CuAl3As2Se2 in P-4m2 | r²SCAN | heat capacity C_v at 50 K 49.6 J/(mol K) | heat capacity C_v at 100 K 104.8 J/(mol K) | heat capacity C_v at 200 K 160.0 J/(mol K) | heat capacity C_v at 298 K 179.2 J/(mol K) | heat capacity C_v at 600 K 194.4 J/(mol K) | heat capacity C_v at 1000 K 197.6 J/(mol K)
Heusler Ni2NbGa | r²SCAN | heat capacity C_v at 50 K 33.2 J/(mol K) | heat capacity C_v at 100 K 68.0 J/(mol K) | heat capacity C_v at 200 K 89.6 J/(mol K) | heat capacity C_v at 298 K 94.8 J/(mol K) | heat capacity C_v at 600 K 98.4 J/(mol K) | heat capacity C_v at 1000 K 99.2 J/(mol K)
enargite-type copper selenophosphate (Cu3PSe4) | r²SCAN | heat capacity C_v at 50 K 67.2 J/(mol K) | heat capacity C_v at 100 K 129.6 J/(mol K) | heat capacity C_v at 200 K 174.4 J/(mol K) | heat capacity C_v at 298 K 187.2 J/(mol K) | heat capacity C_v at 600 K 196.0 J/(mol K) | heat capacity C_v at 1000 K 198.4 J/(mol K)
francium rubidium gold antimonide FrRb2Au3Sb2 in R-3m | r2SCAN+rVV10 | heat capacity C_v at 50 K 137.6 J/(mol K) | heat capacity C_v at 100 K 176.0 J/(mol K) | heat capacity C_v at 200 K 192.8 J/(mol K) | heat capacity C_v at 298 K 196.8 J/(mol K) | heat capacity C_v at 600 K 198.4 J/(mol K) | heat capacity C_v at 1000 K 199.2 J/(mol K)
bismuth iron titanium oxide Bi2FeTiO6 in P1 | r2SCAN+U | heat capacity C_v at 50 K 45 J/(mol K) | heat capacity C_v at 100 K 97 J/(mol K) | heat capacity C_v at 200 K 170 J/(mol K) | heat capacity C_v at 298 K 205 J/(mol K) | heat capacity C_v at 600 K 236 J/(mol K) | heat capacity C_v at 1000 K 244 J/(mol K)
CaMg5As4 in P-3m1 | r²SCAN | heat capacity C_v at 50 K 59 J/(mol K) | heat capacity C_v at 100 K 144 J/(mol K) | heat capacity C_v at 200 K 211 J/(mol K) | heat capacity C_v at 298 K 231 J/(mol K) | heat capacity C_v at 600 K 245 J/(mol K) | heat capacity C_v at 1000 K 248 J/(mol K)
strontium iron oxide Sr2FeO3 in Immm | r2SCAN+U | heat capacity C_v at 50 K 23.4 J/(mol K) | heat capacity C_v at 100 K 66.6 J/(mol K) | heat capacity C_v at 200 K 112.2 J/(mol K) | heat capacity C_v at 298 K 129.6 J/(mol K) | heat capacity C_v at 600 K 144.0 J/(mol K) | heat capacity C_v at 1000 K 147.6 J/(mol K)
lanthanum dititanate (La2Ti2O7) in C2/m | r²SCAN | heat capacity C_v at 50 K 45 J/(mol K) | heat capacity C_v at 100 K 104 J/(mol K) | heat capacity C_v at 200 K 177 J/(mol K) | heat capacity C_v at 298 K 214 J/(mol K) | heat capacity C_v at 600 K 255 J/(mol K) | heat capacity C_v at 1000 K 267 J/(mol K)
potassium iridium oxide K4IrO4 in C2/m | r²SCAN | heat capacity C_v at 50 K 59.4 J/(mol K) | heat capacity C_v at 100 K 121.5 J/(mol K) | heat capacity C_v at 200 K 172.8 J/(mol K) | heat capacity C_v at 298 K 194.4 J/(mol K) | heat capacity C_v at 600 K 215.1 J/(mol K) | heat capacity C_v at 1000 K 221.4 J/(mol K)
terbium(III) sulfide (Tb2S3) in Pnma | r²SCAN | heat capacity C_v at 50 K 32.5 J/(mol K) | heat capacity C_v at 100 K 72.0 J/(mol K) | heat capacity C_v at 200 K 105.5 J/(mol K) | heat capacity C_v at 298 K 115.5 J/(mol K) | heat capacity C_v at 600 K 122.5 J/(mol K) | heat capacity C_v at 1000 K 124.0 J/(mol K)
CaMnSe2 in R-3m | r²SCAN | heat capacity C_v at 50 K 36.4 J/(mol K) | heat capacity C_v at 100 K 72.4 J/(mol K) | heat capacity C_v at 200 K 91.2 J/(mol K) | heat capacity C_v at 298 K 96.0 J/(mol K) | heat capacity C_v at 600 K 98.8 J/(mol K) | heat capacity C_v at 1000 K 99.6 J/(mol K)
Sr2Ag2TeSeF2 in P4mm | r²SCAN | heat capacity C_v at 50 K 84.8 J/(mol K) | heat capacity C_v at 100 K 144.8 J/(mol K) | heat capacity C_v at 200 K 181.6 J/(mol K) | heat capacity C_v at 298 K 191.2 J/(mol K) | heat capacity C_v at 600 K 197.6 J/(mol K) | heat capacity C_v at 1000 K 198.4 J/(mol K)